Calculated properties

r2SCAN+rVV10 predicts that LuThSb2Te2 (P4mm) has a unit cell volume of 170.5 Å³ and a number of formula units Z of 1.